| compound | space group | system | method | result | observed |
|---|---|---|---|---|---|
| pyrochlore La2Hf2O7 | Fd-3m | Nb on Hf's site | HSE06 | (0/+) level relative to the valence band maximum 4.06 eV; (0/+) level's depth below the conduction band minimum 1.92 eV; (3-/2-) level relative to the valence band maximum 5.33 eV | - |
| AgAt | F-43m | - | r²SCAN's bands fitted to HSE06's (with spin-orbit coupling) | band gap (+) or band overlap (−) of the band structure used, in HSE06 with SOC 0.57 eV | - |
| monoclinic Zr2NiAl2 | C2/c | - | r²SCAN | CIELAB lightness 73; CIELAB a* (+ red, − green) 2; colour coordinate b* -1; CIELAB chroma C* 2 | - |
| ZrCuSiAs-type LaZnAsO | - | - | r²SCAN | bulk modulus divided by modulus of rigidity 1.80; longitudinal sound velocity 4.51 km s⁻¹; transverse sound velocity 2.55 km s⁻¹; Debye sound velocity v_D 2.84 km s⁻¹; Debye temperature 316 K; minimum lattice thermal conductivity κ_min 0.75 W/(m·K) | - |
| orthorhombic barium thiosilicate | Pnma | - | diffusion Monte Carlo on cohesion (with LDA's fixed nodes) | DMC atomization energy per atom 4.80 eV/atom | - |
| tetragonal SrRh2O4 | I41 | - | r²SCAN | E_above_hull 152 meV atom⁻¹; E_coh 4.88 eV/atom; calculated density 6.47 g/cm3 | - |
| La2Pd4InSi3 | P-4m2 | - | r²SCAN | shortest Pd–Si distance 2.42 Å; shortest Pd–In distance 2.64 Å; shortest La–Pd distance 3.27 Å | - |
| orthorhombic tetraindium tritelluride | Pnnm | temperature: 300 K | r²SCAN+rVV10 | phononic part of the thermal conductivity for heat flow along the crystallographic a axis 0.61 W/(m·K); b-axis lattice thermal conductivity 0.49 W/(m·K); c-axis lattice thermal conductivity 0.90 W/(m·K) | - |
| triclinic Cr2MoSiO6 | P1 | temperature: 600 K | r²SCAN+U | single-grain lattice thermal conductivity κ_l (a axis, 100 nm grain) 3.8 W/(m·K); lattice thermal conductivity κ_L of an individual 100 nm crystallite along the b axis 4.0 W/(m·K); intragrain lattice thermal conductivity along c for a grain size of 100 nm 4.3 W/(m·K) | - |
| orthorhombic Pd2Zn | Pnma | - | r²SCAN | electrical resistivity along the a axis at room temperature 5.4 μΩ·cm; ρ_b(300 K) 8.3 μΩ·cm; resistivity ρ_c at room temperature 5.0 μΩ·cm | - |
| tetragonal Al4GaAs5 | I-4 | - | mBJ | calculated energy band gap 2.18 eV | - |
| MgHgO2 | R-3m | - | LDA | lowest q = 0 optical phonon frequency ν_opt (minus sign if imaginary) 120.2 cm^-1 | - |
| GeS | P213 | - | r²SCAN | calculated density 3.75 g/cm3; E_coh 3.64 eV/atom | GeS (Pnma): cohesive energy 3.71 eV per atom (heats of formation); GeS (amorphous): density 3.31 g/cm³ (freshly precipitated powder) |
| AcOBr | P4/nmm | - | r²SCAN | Br-site V_zz -1.18 ×10²¹ V/m²; Br quadrupolar asymmetry parameter η_Q 0.00; unsigned quadrupole coupling constant (QCC) of Br 8.81 MHz; highest Br NQR frequency 4.40 MHz | - |
| γ-silicon nitride | Fd-3m | - | r²SCAN | wavenumber of the most intense infrared band 612 cm^-1; IR intensity of the most intense mode 7180 km/mol; total IR intensity 10482 km/mol; max. polar LO freq. 1054 cm^-1 | - |
| monoclinic NaCrF4 | P21/c | temperature: 300 K | r²SCAN+U | single-grain lattice thermal conductivity κ_l (a axis, 100 nm grain) 1.2 W/(m·K); lattice thermal conductivity κ_L of an individual 100 nm crystallite along the b axis 1.8 W/(m·K); intragrain lattice thermal conductivity along c for a grain size of 100 nm 2.5 W/(m·K) | - |
| rhombohedral ScCuS2 | R-3m | - | TASK | electron band mass 0.87 m_0 | - |
| monoclinic Mg4ZnCdO6 | C2/m | - | r²SCAN | ε_s 15.4 | - |
| monoclinic C13H14BrNO3 | C2 | - | r²SCAN+rVV10 | N-site V_zz -10.1 ×10²¹ V/m²; N quadrupolar asymmetry parameter η_Q 0.06; unsigned quadrupole coupling constant (QCC) of N 4.99 MHz; highest N NQR frequency 3.82 MHz; Br-site V_zz 70.7 ×10²¹ V/m²; Br quadrupolar asymmetry parameter η_Q 0.01 | - |
| monoclinic iron(III) tantalate | C2/m | - | r²SCAN+U+rVV10 | mean atomic volume 12.7 Å³ per atom | - |
| tetragonal Hf3Rh2Pd | P4/mmm | - | r²SCAN | ε′(633 nm) -5.3; imaginary part of the relative permittivity at 633 nm 8.3 | - |
| Ti3Sn | Pm-3m | +1.6% biaxial strain in the (001) plane | PBEsol | lowest q = 0 optical phonon frequency ν_opt (minus sign if imaginary) 154.0 cm^-1 | - |
| tetragonal LaYRh4Ge4 | P4/mmm | - | r²SCAN | partial DOS of La 5d states at E_F per eV and La atom 0.70; partial DOS of La 4f states at E_F per eV and La atom 0.078; partial DOS of Y 4d states at E_F per eV and Y atom 0.68; partial DOS of Rh 4d states at E_F per eV and Rh atom 0.52; partial DOS of Ge 4s states at E_F per eV and Ge atom 0.028; partial DOS of Ge 4p states at E_F per eV and Ge atom 0.27 | - |
| monoclinic CsTlPbS2 | C2/m | - | r²SCAN+rVV10 | occupied Pb 6s band centre relative to the VBM -7.31 eV; n(Pb 6p) per atom summed over filled states 1.7; n(S 3p) per atom summed over filled states 4.8; occupied S 3p band centre relative to the VBM -2.02 eV | - |